Computed values

CdAmTiSbO$_7$ (space group #74) by HSE => calculated least direct gap 2.66 eV
C$_5$H$_7$Cl$_2$NO$_2$ (space group #14) by r²SCAN+rVV10 => electron mass (along b) 3.0 m_e, electron mass (at 14° from a) 3.1 m_e, electron mass (at 14° from the normal to the ab plane) 8.3 m_e
monoclinic manganese dihydrogen diphosphate (space group C2/c) by r²SCAN+U shifted to the HSE06 gap => refractive index at 589 nm (at 48° from c) 1.59, refractive index at 589 nm (at 37° from a) 1.60, refractive index at 589 nm (along b) 1.66
FeCl$_2$F (space group #71) by r²SCAN+U+rVV10 => volume 20.8 Å³ per atom
MgInAlS$_4$ (space group #156) by r²SCAN+rVV10 => volume 22.0 Å³ per atom
Lu$_2$TiO$_5$ (space group #40) by r²SCAN => bulk modulus 143 GPa
Ca$_2$Au$_9$Zn$_2$Sn (space group #21) by r²SCAN => electrons per atom (filled shells, Sn 5p) 3.2, band centre from the Fermi level (filled shells, Sn 5p) -4.46 eV
Pd3As (space group I-4), (110) surface by RPBE => adsorption energy of H by RPBE -0.14 eV